We ran r2SCAN+rVV10 on BaGdCl$_5$ (space group C2/c) and found that its rms vibrational amplitude of barium along a single axis at T = 0 K is 0.043 Å, its rms vibrational amplitude of gadolinium along a single axis at T = 0 K is 0.036 Å and its rms vibrational amplitude of chlorine along a single axis at T = 0 K is 0.058 Å.
When Zn8TeSe7 (space group F-43m) is calculated with r²SCAN, the rms vibrational amplitude of zinc along a single axis at T = 0 K is 0.049 Å, the rms vibrational amplitude of tellurium along a single axis at T = 0 K is 0.038 Å and the rms vibrational amplitude of selenium along a single axis at T = 0 K is 0.042 Å.
When DyWB$_4$ (space group Pbam) is calculated with r²SCAN, the rms vibrational amplitude of dysprosium along a single axis at T = 0 K is 0.028 Å, the rms vibrational amplitude of tungsten along a single axis at T = 0 K is 0.024 Å and the rms vibrational amplitude of boron along a single axis at T = 0 K is 0.052 Å.
When Zr$_5$Ge$_3$ (space group P6$_3$/mcm) is calculated with r²SCAN, the rms vibrational amplitude of zirconium along a single axis at T = 0 K is 0.035 Å and the rms vibrational amplitude of germanium along a single axis at T = 0 K is 0.038 Å.
When CaIn (space group I4/mmm) is calculated with r²SCAN, the rms vibrational amplitude of calcium along a single axis at T = 0 K is 0.056 Å and the rms vibrational amplitude of indium along a single axis at T = 0 K is 0.045 Å.
We ran r²SCAN on La$_2$MnZrS$_6$ (space group P2$_1$/c) and found that its rms vibrational amplitude of lanthanum along a single axis at T = 0 K is 0.039 Å, its rms vibrational amplitude of manganese along a single axis at T = 0 K is 0.051 Å, its rms vibrational amplitude of zirconium along a single axis at T = 0 K is 0.039 Å and its rms vibrational amplitude of sulfur along a single axis at T = 0 K is 0.053 Å.
When VBr$_2$ (space group P-3m1) is calculated with r2SCAN+U+rVV10, the rms vibrational amplitude of vanadium along a single axis at T = 0 K is 0.047 Å and the rms vibrational amplitude of bromine along a single axis at T = 0 K is 0.046 Å.
We ran r²SCAN on Co$_5$Ge (space group Cmmm) and found that its rms vibrational amplitude of cobalt along a single axis at T = 0 K is 0.041 Å and its rms vibrational amplitude of germanium along a single axis at T = 0 K is 0.039 Å.
We ran r²SCAN on A-site-ordered perovskite CaCu$_3$Ru$_4$O$_{12}$ and found that its rms vibrational amplitude of calcium along a single axis at T = 0 K is 0.053 Å, its rms vibrational amplitude of copper along a single axis at T = 0 K is 0.037 Å, its rms vibrational amplitude of ruthenium along a single axis at T = 0 K is 0.029 Å and its rms vibrational amplitude of oxygen along a single axis at T = 0 K is 0.055 Å.
When ordered Hf$_{0.75}$Ti$_{0.25}$O$_2$ (space group P-1) is calculated with r²SCAN, the rms vibrational amplitude of hafnium along a single axis at T = 0 K is 0.027 Å, the rms vibrational amplitude of titanium along a single axis at T = 0 K is 0.039 Å and the rms vibrational amplitude of oxygen along a single axis at T = 0 K is 0.053 Å.
We ran r2SCAN+rVV10 on BaTbAgTe$_3$ (space group Cmcm) and found that its rms vibrational amplitude of silver along a single axis at T = 0 K is 0.049 Å, its rms vibrational amplitude of barium along a single axis at T = 0 K is 0.043 Å, its rms vibrational amplitude of terbium along a single axis at T = 0 K is 0.038 Å and its rms vibrational amplitude of tellurium along a single axis at T = 0 K is 0.040 Å.
When KReF$_8$ (space group P4/nmm) is calculated with r²SCAN, the rms vibrational amplitude of potassium along a single axis at T = 0 K is 0.072 Å, the rms vibrational amplitude of rhenium along a single axis at T = 0 K is 0.036 Å and the rms vibrational amplitude of fluorine along a single axis at T = 0 K is 0.074 Å.
We ran r²SCAN on CuMo2SbO8 (space group C2/c) and found that its rms vibrational amplitude of copper along a single axis at T = 0 K is 0.049 Å, its rms vibrational amplitude of molybdenum along a single axis at T = 0 K is 0.033 Å, its rms vibrational amplitude of antimony along a single axis at T = 0 K is 0.035 Å and its rms vibrational amplitude of oxygen along a single axis at T = 0 K is 0.058 Å.
We ran r2SCAN+rVV10 on Zn(AsF$_6$)$_2$ (space group P-1) and found that its rms vibrational amplitude of zinc along a single axis at T = 0 K is 0.045 Å, its rms vibrational amplitude of arsenic along a single axis at T = 0 K is 0.039 Å and its rms vibrational amplitude of fluorine along a single axis at T = 0 K is 0.064 Å.
When Na$_2$MgSn (space group P6$_3$/mmc) is calculated with r²SCAN, the rms vibrational amplitude of sodium along a single axis at T = 0 K is 0.077 Å, the rms vibrational amplitude of magnesium along a single axis at T = 0 K is 0.067 Å and the rms vibrational amplitude of tin along a single axis at T = 0 K is 0.043 Å.
When Cs$_2$UO$_2$Br$_4$ (space group P2$_1$/c) is calculated with r2SCAN+rVV10, the rms vibrational amplitude of cesium along a single axis at T = 0 K is 0.052 Å, the rms vibrational amplitude of uranium along a single axis at T = 0 K is 0.037 Å, the rms vibrational amplitude of oxygen along a single axis at T = 0 K is 0.072 Å and the rms vibrational amplitude of bromine along a single axis at T = 0 K is 0.058 Å.
We ran r²SCAN on Zr$_5$C$_4$N (space group R-3m) and found that its rms vibrational amplitude of zirconium along a single axis at T = 0 K is 0.031 Å, its rms vibrational amplitude of carbon along a single axis at T = 0 K is 0.052 Å and its rms vibrational amplitude of nitrogen along a single axis at T = 0 K is 0.054 Å.
When MnIn$_2$AlS$_6$ (space group C2/c) is calculated with r²SCAN, the rms vibrational amplitude of manganese along a single axis at T = 0 K is 0.047 Å, the rms vibrational amplitude of indium along a single axis at T = 0 K is 0.041 Å, the rms vibrational amplitude of aluminum along a single axis at T = 0 K is 0.054 Å and the rms vibrational amplitude of sulfur along a single axis at T = 0 K is 0.055 Å.
We ran r²SCAN on breathing pyrochlore CuInCr$_4$S$_8$ and found that its rms vibrational amplitude of copper along a single axis at T = 0 K is 0.049 Å, its rms vibrational amplitude of indium along a single axis at T = 0 K is 0.037 Å, its rms vibrational amplitude of chromium along a single axis at T = 0 K is 0.042 Å and its rms vibrational amplitude of sulfur along a single axis at T = 0 K is 0.047 Å.
When Ba$_2$YVO$_6$ (space group Fm-3m) is calculated with r²SCAN, the rms vibrational amplitude of barium along a single axis at T = 0 K is 0.037 Å, the rms vibrational amplitude of yttrium along a single axis at T = 0 K is 0.034 Å, the rms vibrational amplitude of vanadium along a single axis at T = 0 K is 0.038 Å and the rms vibrational amplitude of oxygen along a single axis at T = 0 K is 0.062 Å.
When BaSrMgAs$_2$ (space group Cmc2$_1$) is calculated with r2SCAN+rVV10, the rms vibrational amplitude of barium along a single axis at T = 0 K is 0.040 Å, the rms vibrational amplitude of strontium along a single axis at T = 0 K is 0.046 Å, the rms vibrational amplitude of magnesium along a single axis at T = 0 K is 0.060 Å and the rms vibrational amplitude of arsenic along a single axis at T = 0 K is 0.044 Å.
We ran r²SCAN on Ba$_3$ZnSb$_2$O$_9$ (space group P6$_3$/mmc) and found that its rms vibrational amplitude of barium along a single axis at T = 0 K is 0.038 Å, its rms vibrational amplitude of zinc along a single axis at T = 0 K is 0.042 Å, its rms vibrational amplitude of antimony along a single axis at T = 0 K is 0.030 Å and its rms vibrational amplitude of oxygen along a single axis at T = 0 K is 0.062 Å.
When Ca$_2$ZrSnO$_6$ (space group R3) is calculated with r²SCAN, the rms vibrational amplitude of calcium along a single axis at T = 0 K is 0.048 Å, the rms vibrational amplitude of zirconium along a single axis at T = 0 K is 0.032 Å, the rms vibrational amplitude of tin along a single axis at T = 0 K is 0.029 Å and the rms vibrational amplitude of oxygen along a single axis at T = 0 K is 0.057 Å.
When ScAsO$_3$ (space group R3m) is calculated with r²SCAN, the rms vibrational amplitude of scandium along a single axis at T = 0 K is 0.042 Å, the rms vibrational amplitude of arsenic along a single axis at T = 0 K is 0.041 Å and the rms vibrational amplitude of oxygen along a single axis at T = 0 K is 0.060 Å.
We ran r²SCAN on ZnPtO$_3$ (space group R-3) and found that its rms vibrational amplitude of zinc along a single axis at T = 0 K is 0.042 Å, its rms vibrational amplitude of platinum along a single axis at T = 0 K is 0.025 Å and its rms vibrational amplitude of oxygen along a single axis at T = 0 K is 0.052 Å.